r²SCAN+U gives Sr7CaCoFe7O24 [R3m] a calcium electric field gradient (V_zz) of -0.09 ×10²¹ V/m², a (V_xx − V_yy)/V_zz at the Ca site of 0.00, a magnitude of the Ca quadrupole coupling constant of 0.085 MHz, a highest pure quadrupole resonance frequency of calcium of 0.018 MHz, a cobalt electric field gradient (V_zz) of 11.0 ×10²¹ V/m² and a (V_xx − V_yy)/V_zz at the Co site of 0.00. r²SCAN+rVV10 gives Y8GeAs3Te4 [R-3m] a germanium electric field gradient (V_zz) of 0.85 ×10²¹ V/m², a (V_xx − V_yy)/V_zz at the Ge site of 0.00, a magnitude of the Ge quadrupole coupling constant of 4.03 MHz, a highest pure quadrupole resonance frequency of germanium of 0.671 MHz, an arsenic electric field gradient (V_zz) of 0.88 ×10²¹ V/m² and a (V_xx − V_yy)/V_zz at the As site of 0.97. r²SCAN gives KLiHgS2 [I-4m2] a potassium electric field gradient (V_zz) of 0.25 ×10²¹ V/m², a (V_xx − V_yy)/V_zz at the K site of 0.00, a magnitude of the K quadrupole coupling constant of 0.360 MHz, a highest pure quadrupole resonance frequency of potassium of 0.180 MHz, a lithium electric field gradient (V_zz) of -0.046 ×10²¹ V/m² and a (V_xx − V_yy)/V_zz at the Li site of 0.00. r²SCAN gives Sc2AgSn [P4/mmm] a tin electric field gradient (V_zz) of -10.3 ×10²¹ V/m² and a (V_xx − V_yy)/V_zz at the Sn site of 0.00.